Calculated properties

- wurtzite-stannite CdGeLi2S4: HSE06+D3 cell volume V (Z = 2) 323.2 Å³, volume per atom 20.20 Å³